DFT results

* CdInS₄Y (Imma, no. 74): r2SCAN meta-GGA electron effective mass 0.20 m0
* Au₂Bi₂Cs₃Rb (Pm, no. 6): EV93 electron effective mass 0.26 m0
* CaO₆P₂Rb₂ (R3̄m, no. 166): r2SCAN meta-GGA electron effective mass 0.56 m0
* ZnSbO2Cl (P21/m): r2SCAN+rVV10 electron effective mass 0.67 m0